DFT results

calcium zinc nitride (Ca₆Zn₂N) (space group No. 225) by r²SCAN => colour CIELAB (L*) 73, colour CIELAB (a*) 3, colour CIELAB (b*) 6, colour CIELAB (C*) 6
zirconium bismuth phosphide (Zr₂BiP) (space group No. 194) by r²SCAN => colour CIELAB (L*) 74, colour CIELAB (a*) 0.00, colour CIELAB (b*) 2, colour CIELAB (C*) 2
intermetallic Nb₆Mo₂Ga (space group No. 164) by r²SCAN => colour CIELAB (L*) 82, colour CIELAB (a*) 2, colour CIELAB (b*) 5, colour CIELAB (C*) 5
lanthanum nickel gallium germanide (La₂Ni₃GaGe₄) (space group No. 115) by r²SCAN => colour CIELAB (L*) 74, colour CIELAB (a*) 1, colour CIELAB (b*) 2, colour CIELAB (C*) 2
Zr₄C₃P (space group No. 194) by r²SCAN => colour CIELAB (L*) 71, colour CIELAB (a*) -1, colour CIELAB (b*) -2, colour CIELAB (C*) 2
Cu5Au6As (space group Immm) by r²SCAN => colour CIELAB (L*) 84, colour CIELAB (a*) 0.00, colour CIELAB (b*) 7, colour CIELAB (C*) 7
francium thallium silver iodide (Fr₂TlAgI₆) (space group No. 225) by r²SCAN+rVV10 => colour CIELAB (L*) 40, colour CIELAB (a*) -3, colour CIELAB (b*) -5, colour CIELAB (C*) 6
calcium palladium copper antimonide (Ca₂PdCu₃Sb₄) (space group No. 115) by r²SCAN => colour CIELAB (L*) 70, colour CIELAB (a*) -3, colour CIELAB (b*) -7, colour CIELAB (C*) 7
thallium rhodium bromide (Tl₂RhBr₆) (space group No. 225) by r²SCAN+rVV10 => colour CIELAB (L*) 56, colour CIELAB (a*) -3, colour CIELAB (b*) -6, colour CIELAB (C*) 6
intermetallic Rh₄IrPt₇ (space group No. 164) by r²SCAN => colour CIELAB (L*) 92, colour CIELAB (a*) -1, colour CIELAB (b*) 3, colour CIELAB (C*) 3
intermetallic HfPd₄Zn₂Sn (space group No. 123) by r²SCAN => colour CIELAB (L*) 72, colour CIELAB (a*) 0.00, colour CIELAB (b*) 0.00, colour CIELAB (C*) 1
intermetallic Sr₂Pt₃Ga₄Sn (space group No. 115) by r²SCAN => colour CIELAB (L*) 84, colour CIELAB (a*) -5, colour CIELAB (b*) 11, colour CIELAB (C*) 12